DFT results

Task: estimate the HSE06 + SOC result for electron carriers in Ag2Se in Pnma, no. 62.
Answer: S (300 K, doping 1e+18 cm⁻³) -372 μV K⁻¹, S (300 K, doping 1e+19 cm⁻³) -184 μV K⁻¹ and S (300 K, doping 1e+20 cm⁻³) -45 μV K⁻¹

Task: estimate the DFT (PBEsol) result for Ti2ZnGa in P4/mmm, no. 123 (remark: without LO-TO splitting).
Answer: highest-frequency Γ mode without LO–TO splitting 323 1/cm

Q: What does vdW-DF2 give for a freestanding sheet of SbSe2 in P-3m1, no. 164 (5 layers)?
A: The energy of cleavage is 0.3 J m⁻².

Task: estimate the r2SCAN meta-GGA result for Pd2Pt6Zn in P42/mnm, no. 136.
Answer: partial DOS of Pd 4d states at E_F per eV and Pd atom 0.94, partial DOS of Pt 5d states at E_F per eV and Pt atom 0.95 and partial DOS of Zn 3d states at E_F per eV and Zn atom 0.007